[r2SCAN] GaAlIr2 in Fm-3m: density of states within about 0.2 eV of the Fermi level = 0.384 states/eV per atom, mean Fermi velocity = 3.734 10⁵ m/s, Drude plasma energy (mean over directions) = 4.536 eV, resistivity times mean free path, ρλ (mean over directions) = 21.09 10⁻¹⁶ Ω m²
[r2SCAN] Rb4K2Fe2O5 in C2/m: mean spins with what they induce (Fe) = 3.91 μB
[LDA] AlAu2Ca in P63/mmc: volume = 19.5 Å³/atom
[r2SCAN] KSe in P-62m, Cs substituting for K (CsK) (site 1 of 2), 1 in 18: lattice constant a = 8.996 Å, lattice constant c = 6.056 Å, mean distance from the doped site to its 6 nearest neighbours = 3.491 Å, change in volume per atom = 1.726 %